DFT results

HfTi2N3 (P-3m1); PET-OMAD-S (machine-learned potential); volume of the unit cell 60.15 Å³; number of formula units Z 1; volume per atom 10.02 Å³